BiMgS$_2$Cl (C2/m)
functional: r²SCAN+SOC
band gap E$_g$ including spin-orbit coupling (r2SCAN): 2.12 eV

Tl4SiS4 (Cc), Br on S's site, site 4a at 0.35 0.35 0.63, in the growth that favours it most
functional: r²SCAN+rVV10 with HSE06 band edges
formation energy ΔE$_f$ with the Fermi level at the center of the bandgap: 0.58 eV

Rb$_3$K$_2$InBr$_6$ (C2/m)
functional: r²SCAN+rVV10
conduction-band density-of-states effective mass: 1.4 mₑ
effective conduction band density of states (300 K): 4.1e+19 cm^-3
CB1–CB2 separation: 0.45 eV
effective hole mass: 6.8 mₑ
hole DOS effective mass: 9.2 mₑ
N$_V$ (300 K): 7e+20 cm^-3

Fr$_3$LaBi$_2$O$_6$ (P$\bar{3}$m1)
functional: r²SCAN+rVV10
calculated minimum direct energy gap: 3.31 eV
bandgap calculated with spin–orbit coupling (SOC): 3.04 eV
calculated smallest direct gap including spin–orbit coupling (SOC): 3.12 eV

Ga$_5$P$_2$As$_3$ (I$\bar{4}$m2)
functional: PET-OMAD-S (machine-learned potential)
volume: 21.6 Å^3/atom

YNiAs (P6$_3$/mmc)
functional: PBEsol
DOS within ~0.2 eV of E$_F$: 0.438 states/eV per atom

RhPd (P3m1)
functional: r²SCAN
L* (CIELAB colour): 90
color coordinate a*: 1
b* (CIELAB color): 1
chroma C*: 1

Ti$_5$WRu$_6$ (Immm), (001) facet, film thickness 12.9 Å
functional: GAM
remark: doubtful: it includes the strain energy of another functional's geometry
surface energy: 2.81 J m⁻²